{"compound": "CuCOBF4", "space_group": "#160", "method": "r2SCAN+U+rVV10", "total magnetic moment per formula unit [μB]": 0.00}
{"compound": "2H-SnS2", "method": "HSE06+D3", "total spin moment [μB/formula unit]": 0.00}
{"compound": "InY3Se6", "space_group": "#146", "method": "r²SCAN", "total magnetic moment [μB per formula unit]": 0.00}
{"compound": "VMoS4", "space_group": "#187", "method": "r²SCAN", "net magnetic moment [μB per formula unit]": 0.95}
{"compound": "YbCsI3", "space_group": "#62", "method": "r²SCAN", "net magnetic moment [μB per formula unit]": 0.00}
{"compound": "rhombohedral CeBaO3", "method": "r2SCANh", "total spin moment per formula unit [μB]": 0.00}
{"compound": "Cu2Cs2GeSe4", "space_group": "#72", "method": "HSE06", "total magnetic moment [μB/formula unit]": 0.00}
{"compound": "Ti2H3", "space_group": "#224", "method": "PBE", "total magnetic moment [μB per formula unit]": 0.00}
{"compound": "MoV2B4", "space_group": "#71", "method": "r²SCAN", "total magnetic moment [μB per formula unit]": 0.00}
{"compound": "LiKF2", "space_group": "#122", "method": "r2SCAN0", "magnetic moment [μB per formula unit]": 0.00}
{"compound": "Sn12Ba3Cs2", "space_group": "#162", "method": "r²SCAN", "magnetic moment [μB per formula unit]": 0.00}
{"compound": "Ga5Fe10Si", "space_group": "#71", "method": "PBEsol+SOC", "remark": "another spin order may be lower", "magnetic moment per formula unit [μB]": 16.83}
{"compound": "TiCo4Au", "space_group": "F-43m", "method": "PBEsol", "remark": "doubtful", "net magnetic moment [μB per formula unit]": 4.56}
{"compound": "Al2InBa3O8", "space_group": "#12", "method": "r²SCAN", "M_tot per f.u. [μ_B]": 1.00}
{"compound": "GaEr3O", "space_group": "#221", "method": "LDA", "remark": "another spin order may be lower", "magnetic moment [μB per formula unit]": 7.15}
{"compound": "SnZnS2Cl2", "space_group": "#164", "method": "r2SCAN+rVV10", "total spin moment per formula unit [μB]": 0.00}